DFT results

| formula | symmetry | system | theory | remark | result | expt. |
|---|---|---|---|---|---|---|
| defect chalcopyrite mercury thiogallate | - | on the r2SCAN structure | G0W0@r2SCAN, plus r2SCAN's shift by spin-orbit coupling | - | calculated minimum vertical gap between the valence and conduction bands 2.97 eV | smallest direct gap 2.84 eV |
| Na₂Pd₃O₄ | Immm | +2% uniaxial strain along [001], other dimensions held | r²SCAN | - | energy difference ΔE with respect to the unstrained lattice 1.746 meV per atom; uniaxial stress (tension positive) 2.218 GPa | - |
| CaRh₂Zn₂B | P4/mmm | - | HSE06 | - | lowest ω_opt(Γ) (< 0 if imaginary) 114.7 1/cm | - |
| NaLi₃TiTeSe₃ | Pnma | no spin | r2SCAN+rVV10 | - | volumetric mass density 3.38 g/cm³; cohesive energy (E_coh) 3.65 eV per atom | - |
| ordered Hf₀.₅Zr₁.₅N | P-3m1 | - | r²SCAN | - | rigidity modulus 81.8 GPa; elastic modulus 210 GPa; negative ratio of transverse to axial strain 0.28; volumetric mass density 8.24 g/cm³; B 163 GPa; A^U 2.3 | - |
| V2NiPd6 | Fmmm | - | r²SCAN | - | log-log slope of magnetic moment versus volume 2.42; B 181 GPa | - |
| Nb₄Pd | C2/m | - | r²SCAN | - | formation energy from the elements -0.09 eV per atom | - |
| Cs2CoTeO6 | P-3m1 | - | r2SCAN+U | - | bulk modulus 37 GPa | - |
| NaLiOsBr₆ | P-31c | - | r2SCAN+rVV10 | - | magnetic moment 0.00 Bohr magnetons per atom | - |
| Rb4AuI2Br | P2/m | - | r2SCAN+rVV10 | - | energy separation between the two highest valence bands 0.30 eV | - |
| (10-14)-oriented SrGaGe surface | P6₃/mmc | - | r²SCAN | - | work function φ 3.45 eV | - |
| Ca₂PdGa₆ | C2/m | - | r²SCAN | - | real part of the dielectric constant at a wavelength of 633 nm -8.2; ε2 at 633 nm 28 | - |
| yttrium carbonate | I2₁3 | interstitial Cu atom, in the growth that favours it most | r2SCAN with HSE06 band edges | further charges may be stable | formation energy with the Fermi level at midgap 1.86 eV | - |
| Zr₂TiPd₄As₄ | Pm | - | r²SCAN | - | elastic modulus c44 56.4 GPa; elastic modulus c55 51.6 GPa; elastic modulus c66 68.9 GPa; elastic modulus c15 0.0 GPa; elastic modulus c25 2.3 GPa; elastic modulus c35 5.8 GPa | - |
| SrVF6 | R-3m | +2% biaxial strain in the (11-20) plane | PBEsol+SOC | - | largest single-site spin moment (m_max) 0.942 μB; largest orbital moment magnitude on any atom 0.150 μB | - |
| cubic InAs (110)/rhombohedral LaAlO₃ (11-20) | - | - | r2SCAN+rVV10 | - | ideal work of separation 0.79 J m⁻²; shortest distance across the interface 2.17 angstrom; interface dipole potential step ΔV 0.54 eV | - |
| BaSi(BO₃)₂ | R-3 | at 300 K | r²SCAN | - | κph ∥ a 10 W/m·K; lattice thermal conductivity along [010] 10 W/m·K; lattice thermal conductivity along the c axis 3.0 W/m·K | - |
| kalsilite KAlSiO₄ | P31c | - | r²SCAN | - | average QTAIM atomic volume of K 19.7 Å^3; average QTAIM atomic volume of Al 3.5 Å^3; average QTAIM atomic volume of Si 2.7 Å^3; average QTAIM atomic volume of O 18.1 Å^3 | - |
| Mn₂Sc₃AlO₈ | P2₁3 | - | r2SCAN+U | - | atomic volume 11.7 A^3/atom | - |
| calcium heptafluorotantalate | P2₁/m | - | r²SCAN | - | calcium phonon band centre 176 1/cm; tantalum phonon band centre 199 1/cm; fluorine phonon band centre 331 1/cm | - |
| Fe₁₃Ir₃ | P4/mmm | - | r²SCAN | - | elastic modulus c11 284 GPa; elastic modulus c12 167 GPa; elastic modulus c13 161 GPa; elastic modulus c33 305 GPa; elastic modulus c44 122 GPa; elastic modulus c66 114 GPa | - |
| Y8ZnSe4S3 | R-3m | - | r²SCAN | - | absorption cross section per unit volume of a small sphere in water from 400 to 700 nm 36 μm²/μm³; absorption cross section per unit volume of a small sphere in water from 700 to 1350 nm 10 μm²/μm³ | - |
| Dy2Ti3Si4 | P41212 | - | r²SCAN | - | local magnetic moment on Dy excluding 4f moments 0.04 μB | - |
| (2 0 -1)-oriented BiIn₃S₆ surface | P2₁/m | - | r2SCAN+rVV10 | - | surface energy per unit area 0.54 J m⁻² | - |
| Ca₃CuIn₃Ge₂ | P-62m | - | r²SCAN | - | elastic modulus c11 107 GPa; elastic modulus c12 33.9 GPa; elastic modulus c13 30.0 GPa; elastic modulus c33 109 GPa; elastic modulus c44 46.4 GPa | - |
| lanthanum dititanate | Cmc2₁ | - | r²SCAN | - | bulk modulus 141 GPa | - |
| NiPt₂ | P2₁/c | - | r²SCAN | - | N(EF) including spin-orbit coupling 0.92 per eV per atom; cohesive energy with SOC 5.03 eV per atom | - |
| RbBaPuCl6 | P-31c | - | r2SCAN+rVV10 | - | magnetic moment at the Pu site 4.71 μB | - |
| YMgZn₃ | Cmcm | - | r²SCAN | - | imaginary dielectric function ε2 (interband only) at 3 eV 13; imaginary dielectric function ε2 (interband only) at 5 eV 5.2 | - |
| Cs2LiInAs2 | Ibam | - | r2SCAN+rVV10 shifted to the HSE06 gap | - | long-wavelength refractive index 2.70; high-frequency relative permittivity 7.28; real refractive index (589 nm) 3.22; birefringence in the long-wavelength limit 0.183; birefringence (λ = 589 nm) 0.433; E_onset (direct absorption, α = 1/μm) 1.95 eV | - |
| C₂₆H₁₈Br₄CuN₄O₂ | P-1 | - | r2SCAN+rVV10 | - | electron effective mass m* 48.00 m0 | - |
| ScMoGa | Imma | - | r²SCAN | - | atomic volume 17.6 A^3/atom | - |